1. SmPdSb$_2$ (space group P4/nmm): Meep, on r2SCAN wire-grid extinction ratio at 365 nm 25.2 dB, wire-grid transmittance at 365 nm 65 %
2. Ti$_6$AuIn (space group Pm$\bar{3}$): Meep, on r2SCAN wire-grid extinction ratio at 365 nm 24.6 dB, wire-grid transmittance at 365 nm 65 %
3. Zr$_6$Ru$_7$Ga$_{16}$ (space group Fm$\bar{3}$m): Meep, on r2SCAN wire-grid extinction ratio at 365 nm 22.5 dB, wire-grid transmittance at 365 nm 66 %
4. rocksalt yttrium nitride (space group Fm$\bar{3}$m), gap: own, wavelength: 365, period: 100, width: 30, height: 150: Meep, on r2SCAN wire-grid extinction ratio at 365 nm 11.5 dB, wire-grid transmittance at 365 nm 75 %